DFT results

According to DFT-r2SCAN, alumotantite (AlO4Ta) has a mean phonon frequency (Al) of 423 cm-1, a mean phonon frequency (Ta) of 179 cm-1 and a mean phonon frequency (O) of 499 cm-1. According to DFT-r2SCAN, Zr4ZnAl (space group I422) has an elastic constant (C11) of 186 GPa, an elastic constant (C12) of 60.9 GPa, an elastic constant (C13) of 73.7 GPa, an elastic constant (C33) of 151 GPa, an elastic constant (C44) of 47.8 GPa and an elastic constant (C66) of 67.6 GPa.